We ran r2SCAN on cubic CaYZn₄ (F4̄3m, No. 216) and found that its conventional cell volume is 458.0 Å³, its number of formula units Z is 4 and its volume per atom is 19.08 Å³.
When rhombohedral RuCo₃Cu (R3m, No. 160) is calculated with PET-OMat-S (machine-learned potential), the conventional cell volume (hexagonal axes) is 177.7 Å³ and the number of formula units Z is 3.
We ran rVV10 on Be4Se3S (I4mm) and found that its conventional cell volume is 291.2 Å³ and its number of formula units Z is 2.
When Ba2AlGe3 (Fmmm) is calculated with r2SCAN, the conventional cell volume is 1352 Å³ and the number of atoms in the cell is 48.
We ran EAM (force field) on tetragonal Ag₇Cu₃ (P4/mmm, No. 123) and found that its conventional cell volume is 154.7 Å³ and its number of formula units Z is 1.
When Ga8S8Te3Se (Pmm2) is calculated with PET-OMat-S (machine-learned potential), the conventional cell volume is 534.5 Å³ and the number of formula units Z is 1.
When trigonal TiMoN (P31m, No. 157) is calculated with PBEsol, the conventional cell volume is 106.2 Å³ and the number of formula units Z is 3.
We ran PBEsol+D3 on hexagonal BaCaPH (P6₃mc, No. 186) and found that its conventional cell volume is 202.1 Å³, its number of formula units Z is 2 and its volume per atom is 25.26 Å³.
When orthorhombic NbSi (Cmmm, No. 65) is calculated with revPBE, the conventional cell volume is 64.14 Å³ and the number of formula units Z is 2.
We ran GFN1-xTB (tight binding) on tetragonal B₂AsP (P4̄m2, No. 115) and found that its conventional cell volume (Z = 1) is 50.13 Å³ and its volume per atom is 12.53 Å³.
We ran r2SCAN on hexagonal Hf₃Nb₃CoSb₂ (P6̄2m, No. 189) and found that its conventional cell volume (Z = 1) is 172.5 Å³ and its volume per atom is 19.17 Å³.
When tetragonal Rb₂HgSnTe₄ (I4̄2m, No. 121) is calculated with PBE, the conventional cell volume is 619.4 Å³ and the number of formula units Z is 2.